Compound & Space group & Theory & Result \\
\hline
monoclinic Hf2 S2 Se4 Sn1 & C2, monoclinic & HSE06+D3(BJ) & cell volume (Z = 2) 424.1 Å³ \\
orthorhombic Mn1 Ni2 Zr2 & Immm, orthorhombic & DFT (r2SCAN) & cell volume 161.4 Å³; number of formula units Z 2 \\
monoclinic Al1 Ga1 In3 P5 & Cm, monoclinic & DFT-PBE & cell volume 480.5 Å³; number of formula units Z 2 \\
SrPd2Al & R-3m & DFT (r2SCAN) & cell volume (hexagonal axes, 12 atoms) 265.4 Å³ \\